Calculated properties

Within r2SCAN+rVV10, Cs$_2$NaNpBr$_6$ (Fm$\bar{3}$m, No. 225) is found to have an absolute local spin moment on Np including SOC of 3.61 Bohr magnetons and a net spin moment μ$_S$ from a spin-orbit calculation of 3.88 μB per formula unit. Within r2SCAN+U, MnPuO$_4$(OH)$_2$ (Cm, No. 8) is found to have an absolute local spin moment on Mn including SOC of 3.24 Bohr magnetons, an absolute local spin moment on Pu including SOC of 1.12 Bohr magnetons and a net spin moment μ$_S$ from a spin-orbit calculation of 4.92 μB per formula unit. W$_2$Mn$_4$Al$_3$C$_3$ (C2/c, No. 15) was studied in r²SCAN, where its absolute local spin moment on Mn including SOC equals 2.67 Bohr magnetons. Within r²SCAN, MnPd$_4$Sb (C2/m, No. 12) is found to have an absolute local spin moment on Mn including SOC of 4.18 Bohr magnetons. Tl$_2$Ba$_2$CaCu$_2$O$_8$ (I4/mmm, No. 139) was studied in r2SCAN+U, where its absolute local spin moment on Cu including SOC equals 0.55 Bohr magnetons. MnPd$_8$Au$_2$ (C2/m, No. 12) was studied in r²SCAN, where its absolute local spin moment on Mn including SOC equals 4.20 Bohr magnetons, its absolute local spin moment on Pd including SOC equals 0.23 Bohr magnetons and its net spin moment μ$_S$ from a spin-orbit calculation equals 6.15 μB per formula unit. Tl3In3USe8 (R-3m) was studied in r2SCAN+rVV10, where its absolute local spin moment on U including SOC equals 1.83 Bohr magnetons. Pu$_2$SeCl$_2$ (R$\bar{3}$m, No. 166) was studied in r2SCAN+rVV10, where its absolute local spin moment on Pu including SOC equals 4.84 Bohr magnetons. Within r²SCAN, Rb$_2$NpO$_5$ (P4/mmm, No. 123) is found to have an absolute local spin moment on O including SOC of 0.00 Bohr magnetons. Sn$_2$NbCl$_8$ (C2/m, No. 12) was studied in r2SCAN+rVV10, where its absolute local spin moment on Nb including SOC equals 0.58 Bohr magnetons. Within r2SCAN+U, KNiPaO$_4$ (Imma, No. 74) is found to have an absolute local spin moment on Ni including SOC of 1.69 Bohr magnetons. CrCo$_2$Os (Cmcm, No. 63) was studied in r²SCAN, where its absolute local spin moment on Cr including SOC equals 2.40 Bohr magnetons, its absolute local spin moment on Co including SOC equals 1.42 Bohr magnetons, its absolute local spin moment on Os including SOC equals 0.66 Bohr magnetons and its net spin moment μ$_S$ from a spin-orbit calculation equals 0.79 μB per formula unit.